Calculated properties

When the sodium iron sulfide Na3FeS3 [No. 14] is calculated with r²SCAN, the effective mass of electrons is 22.00 m0.

We ran r²SCAN on the cesium lithium fluoride CsLi2F3 [No. 63] and found that its effective mass of electrons is 0.58 m0.